Compound & Space group & Case & Method & Result \\
\hline
Hg2 S1 Se3 Zn2 & P3m1 & +0.8% biaxial strain in the (0001) plane & PET-MAD-S 1.6 (machine-learned potential) & atomic volume 25.5 Å3/atom \\
Ca7Si3N2 & P2/m & - & DFT (r2SCAN) & imaginary part of the interband dielectric function at 0.5 eV 9.0; imaginary part of the interband dielectric function at 0.75 eV 5.6; imaginary part of the interband dielectric function at 1 eV 5.3; imaginary part of the interband dielectric function at 1.25 eV 3.6; imaginary part of the interband dielectric function at 1.5 eV 5.5; imaginary part of the interband dielectric function at 2 eV 6.0 \\